DFT results

crystal  space group  method  remark  result
Al3GaIn4O12  P-1, #2  r2SCAN+rVV10  -  unit cell volume 197.9 Å³; number of atoms in the cell 20
OsO2  P42/mnm  SevenNet-0 (machine-learned potential)  -  unit cell volume (Z = 2) 66.03 Å³
2H-tungsten disulphide  -  r2SCAN+D3(BJ)  -  unit cell volume (Z = 2) 107.8 Å³; volume per atom 17.96 Å³
FeHfSi3  C222_1, #20  DFT (r2SCAN)  -  unit cell volume 276.4 Å³; number of formula units Z 4; volume per atom 13.82 Å³
Al2Ir3Mn  P-3m1, #164  DFT (r2SCAN)  -  unit cell volume 81.72 Å³; number of atoms in the cell 6
NbN (niobium mononitride)  Fm-3m, #225  vdW-DF-cx  -  unit cell volume (Z = 4) 85.41 Å³
AsCu2O7V  Cc, #9  r2SCAN+U  -  unit cell volume (44 atoms) 574.6 Å³; volume per atom 13.06 Å³
FeTi5  P4/mmm, #123  DFT (r2SCAN)  -  unit cell volume (Z = 1) 94.36 Å³
FeIrPtV  Pmmm, #47  r2SCAN-L  doubtful  unit cell volume (4 atoms) 55.40 Å³
ReSSe  P-6m2, #187  PBE+D3(BJ)  -  unit cell volume (6 atoms) 106.6 Å³; volume per atom 17.76 Å³
AlSe  C2/m  rev-vdW-DF2  -  unit cell volume 206.0 Å³; number of atoms in the cell 8
Ba2Nb4O13Sr2Ti2  Fmm2, #42  DFT (r2SCAN)  -  unit cell volume (Z = 4) 1255 Å³
Ca7Ce8Re8GaH48  Imm2  r2SCAN+U  -  unit cell volume (Z = 2) 1591 Å³
InMgSn2Sr  I-4m2, #119  DFT (r2SCAN)  -  unit cell volume 289.8 Å³; number of atoms in the cell 10
Co10FeMn3  Pm, #6  MEAM (force field)  -  unit cell volume 158.9 Å³; number of atoms in the cell 14
WGe2 (tungsten digermanide)  P6_222, #180  DFT (r2SCAN)  -  unit cell volume (Z = 3) 135.6 Å³
LiVF3  R3c  DFT (PBEsol)  -  unit cell volume (hexagonal axes) 320.9 Å³; number of atoms in the cell 30; volume per atom 10.70 Å³
N4PbSi2  Pm, #6  DFT (PBEsol)  -  unit cell volume 170.3 Å³; number of atoms in the cell 14; volume per atom 12.16 Å³
Al3Pt2  P6_3/mmc, #194  DFT-LDA  -  unit cell volume 166.8 Å³; number of formula units Z 2
KScO2  P63/mmc  DFT (PBEsol)  -  unit cell volume 107.8 Å³; number of formula units Z 2
Ir15O2  P-3, #147  DFT (r2SCAN)  -  unit cell volume (Z = 1) 248.7 Å³
PbSe5Sn4  I4/mmm, #139  DFT (PBE)  -  unit cell volume (Z = 2) 570.5 Å³
Al3CoIrPt  P4mm, #99  DFT (PBEsol)  -  unit cell volume 78.57 Å³; number of formula units Z 1
O5TeZr  Amm2, #38  DFT (PBEsol)  -  unit cell volume (Z = 2) 202.6 Å³
Pb3Se5Sn2  I4/mmm, #139  DFT (PBEsol)  -  unit cell volume 550.7 Å³; number of formula units Z 2
CsAgCdSe2  I-4m2  DFT (r2SCAN)  -  unit cell volume 293.2 Å³; number of formula units Z 2
Ca2MgPd2  C2/m, #12  DFT (PBEsol)  -  unit cell volume 220.5 Å³; number of atoms in the cell 10
ordered Ga0.8Al0.2  C2/m, #12  DFT (r2SCAN)  -  unit cell volume (10 atoms) 173.3 Å³
antifluorite beryllium carbide  -  BEEF-vdW  -  unit cell volume (12 atoms) 81.12 Å³; volume per atom 6.760 Å³
antifluorite diberyllium boride  -  BLYP  -  unit cell volume (12 atoms) 96.48 Å³; volume per atom 8.040 Å³
Ni3Pt12Ru  P4/mmm, #123  DFT (r2SCAN)  -  unit cell volume 232.2 Å³; number of atoms in the cell 16; volume per atom 14.51 Å³
ZnO (zinc(II) oxide)  F-43m, #216  SCAN  -  unit cell volume 94.36 Å³; number of atoms in the cell 8